## Ba5Sr2 (space group R-3m)
DFT (r2SCAN) results
net magnetic moment per f.u.: 0.00 μ_B

## Mg2Fe2Ge2N (space group C2/m)
DFT (r2SCAN) results
net magnetic moment per f.u.: 0.00 μ_B

## La6MgCu (space group I4/mmm)
DFT (r2SCAN) results
net magnetic moment per f.u.: 0.00 μ_B

## KC2Sb (space group Cmcm)
DFT (r2SCAN) results
net magnetic moment per f.u.: 0.00 μ_B

## NiGa2ZrN4 (space group Pmn21)
DFT (r2SCAN) results
net magnetic moment per f.u.: 0.00 μ_B

## BiMnO3 (space group C2/m)
hybrid DFT (HSE06) results
net magnetic moment per f.u.: 0.00 μ_B

## Ta5W5Mo2 (space group P4/mmm)
DFT (r2SCAN) results
net magnetic moment per f.u.: 0.00 μ_B

## HoRu2P2 (space group I4/mmm)
DFT (r2SCAN) results
remark: 4f moments left out
net magnetic moment per f.u.: 0.00 μ_B

## Ga6Se (space group P4/mmm)
DFT (r2SCAN) results
net magnetic moment per f.u.: 0.00 μ_B

## CuAl2PN4 (space group Pmn2_1)
DFT (r2SCAN) results
net magnetic moment per f.u.: 0.00 μ_B

## Ta5PdSi2 (space group I4/mcm)
DFT (r2SCAN) results
net magnetic moment per f.u.: 0.00 μ_B

## Mg17Cd5Be2Te23 (space group Amm2)
r2SCAN+rVV10 results
net magnetic moment per f.u.: 0.00 μ_B

## Rb2CaHfO4 (space group Pbcm)
r2SCAN+rVV10 results
net magnetic moment per f.u.: 0.00 μ_B

## Cu2HgO2 (space group P4_12_12)
r2SCAN+U results
net magnetic moment per f.u.: 0.00 μ_B

## Co3Ni3Pt2 (space group R-3m)
DFT (r2SCAN) results
net magnetic moment per f.u.: 9.06 μ_B

## YScO3 (space group P6_3cm)
DFT (r2SCAN) results
net magnetic moment per f.u.: 0.00 μ_B

## Ca3(BO3)2 (space group R-3c)
r2SCAN0 results
net magnetic moment per f.u.: 0.00 μ_B

## Mn2Al2PbGe (space group P4mm)
DFT (LDA) results
remark: another spin order may be lower
net magnetic moment per f.u.: 3.04 μ_B

## Gd5YAg4Al2 (space group I4/mmm)
hybrid DFT (HSE06) results
remark: another spin order may be lower
net magnetic moment per f.u.: 36.51 μ_B

## Sr26Zn12HfO40 (space group Cm)
DFT (r2SCAN) results
net magnetic moment per f.u.: 0.00 μ_B

## TcMnSi2 (space group P2_1)
DFT-PBEsol results
remark: the magnetic order is undecided
net magnetic moment per f.u.: 1.34 μ_B

## Ti2AsTe2 (space group P-3m1)
r2SCAN+D4 results
net magnetic moment per f.u.: 0.00 μ_B

## ZnGe2VO6 (space group P21/c)
r2SCAN+U results
net magnetic moment per f.u.: 0.00 μ_B

## CrFeO3 (space group R3c)
LDA+U results
net magnetic moment per f.u.: 0.00 μ_B

## RbGa3Ge3Te2 (space group Amm2)
DFT (r2SCAN) results
net magnetic moment per f.u.: 0.00 μ_B

## CaMn2GeN4 (space group P1)
DFT (r2SCAN) results
net magnetic moment per f.u.: 0.00 μ_B

## Tl2CS3 (space group C2/c)
HSEsol results
net magnetic moment per f.u.: 0.00 μ_B

## LiVO3 (space group P-1)
r2SCAN+U results
net magnetic moment per f.u.: 0.00 μ_B

## Ti2FeIr2PdAl2 (space group P-4m2)
DFT (LDA) results
remark: another spin order may be lower
net magnetic moment per f.u.: 0.50 μ_B

## Rb3YF6 (space group I4/mmm)
r2SCAN0 results
net magnetic moment per f.u.: 0.00 μ_B

## GaPSe2S2 (space group P2_1/c)
r2SCAN+rVV10 results
net magnetic moment per f.u.: 0.00 μ_B

## B2 NiSi (space group Pm-3m)
DFT-PBE results
net magnetic moment per f.u.: 0.00 μ_B